* L12 GaPt3: LDA volume of the unit cell (4 atoms) 57.96 Å³
* FrIrF6 (space group R-3): BEEF-vdW volume of the unit cell (hexagonal axes, 24 atoms) 485.3 Å³